According to r2SCAN+rVV10, PaSb2 in P4/nmm has a unit cell volume (Z = 2) of 162.2 Å³.